Calculated properties

## SrAu2Al2 in I4/mmm
r2SCAN meta-GGA results
formation energy from the elements: -0.70 eV/atom